compound	symmetry	system	theory	remark	result	observed
CuZn2WO6	P21/c	-	r2SCAN+U	-	magnetization M 0.00 μB per atom	-
SrAl2O(BO3)2	R32	-	r2SCAN	-	basal-plane hole effective mass 16 m0; m_h* (∥ c) 4.0 m0	-
Al4CuMo	I4/mmm	point defect In_Al, 1/16 substitution	MACE-MPA-0 (machine-learned potential)	-	energy of substitution 0.63 eV	-
CeMg2Si2-type Pd2BaAs2	-	-	r2SCAN	-	reflectivity (450 nm) 34 %; reflectivity (550 nm) 38 %; reflectivity (633 nm) 38 %; reflectivity (650 nm) 38 %	-
Tl3In2O5(OH)5	Pmn21	(010) surface	r2SCAN+rVV10	-	VBM depth below vacuum 5.89 eV	-
ZnGeSe2	R3m	-	r2SCAN+rVV10 shifted to the HSE06 gap	-	long-wavelength refractive index 3.09; clamped-ion dielectric permittivity ε(∞) 9.56; RI at 589 nm 3.64; optical anisotropy Δn in the long-wavelength limit 0.064; refractive-index anisotropy at 589 nm 0.055; photon energy at which the direct absorption coefficient reaches 1 μm⁻¹ 1.79 eV	-
HgMg4O5	I4/m	-	r2SCAN	-	E_form -2.32 eV atom⁻¹	-
Pr2SiO4Te	P21/c	-	r2SCAN	4f levels left out	energy above hull (E_hull) 6 meV per atom; D_calc 5.86 g/cm3; E_form (SOC) -3.140 eV atom⁻¹	Pr2SiO4Te (α, orthorhombic): density 6.449 g/cm³ (single crystal, calculated from X-ray cell)
InPt2Ti2Sb	I-42d	-	r2SCAN+SOC	doubtful	conduction-band effective mass 0.75 m0	-
BaHg2As2O8	P2_1/c	-	r2SCAN	-	shear modulus 18 GPa; elastic modulus 48 GPa	-
EuTiN2	Pmmn	-	r2SCAN	-	E_form -1.66 eV atom⁻¹	-
FeK2P2O7	P-42_1m	-	r2SCAN+U	-	average QTAIM atomic volume of K 19.4 Å³; average QTAIM atomic volume of Fe 13.0 Å³; average QTAIM atomic volume of P 3.0 Å³; average QTAIM atomic volume of O 17.1 Å³	-
SrLu2O4	Pnma	at 300 K	r2SCAN	-	heat-carrier mean free path (median) 32 nm; median group velocity of heat-carrying phonons 2.6 km s⁻¹; median lifetime of the phonons responsible for heat conduction 11 ps	-
VCr2AlS6	R3	-	r2SCAN	-	band center ε_3p − E_VBM of occupied S states -3.23 eV	-
Sn7Ni2La3	Cmmm	-	r2SCAN	-	hyperbolic bandwidth 0.00 eV; average interband ε₂ between 800 and 2500 nm 42	-
MoPAs	Cmc2_1	-	HSE06	-	K_0 181 GPa	-
alpha-gadolinium sesquisulfide	-	-	r2SCAN	-	conduction-band effective mass 0.44 m0	-
Ru2ScSr6O12	C2/m	-	r2SCAN	may be too low, without LO-TO splitting	maximum phonon frequency 811 cm⁻¹	-
C9H18S2Te	P21	-	r2SCAN+rVV10	-	excess energy of the non-polar reference phase over the polar crystal 421 meV per atom	-
Cu3Sc2Si	P6_3/mmc	-	r2SCAN	-	Sc-site V_zz -1.50 ×10²¹ V/m²; EFG asymmetry (Sc) 0.00; Sc NQCC (absolute value) 7.99 MHz; position of the highest-frequency peak in the scandium NQR spectrum 1.71 MHz; Cu-site V_zz 2.70 ×10²¹ V/m²; EFG asymmetry (Cu) 0.24	-
SbAsSe3	Pnma	-	r2SCAN+rVV10	-	energy above hull (E_hull) 14 meV per atom; energy of cohesion 2.99 eV atom⁻¹; D_calc 5.58 g/cm3; E_form (SOC) -0.194 eV atom⁻¹	-
rock-salt magnesium sulfide	Fm-3m	-	HSE06+BSE	-	index of refraction at 589 nm (excitons included) 2.568	refractive index 2.271 (at 589 nm, 298 K)
TiTlLi3Se4	P-43m	-	r2SCAN+rVV10	-	Li-site V_zz -0.059 ×10²¹ V/m²; EFG asymmetry (Li) 0.00; Li NQCC (absolute value) 0.057 MHz; position of the highest-frequency peak in the lithium NQR spectrum 0.029 MHz; Tl-site V_zz 0.00 ×10²¹ V/m²; Ti-site V_zz 0.00 ×10²¹ V/m²	-
NpBi3K3Se8	R-3m	-	r2SCAN+rVV10	-	E_form -1.06 eV atom⁻¹	-